V8N in P42/mnm, #136
functional: HISS
unit-cell volume: 215.8 Å³
number of formula units Z: 2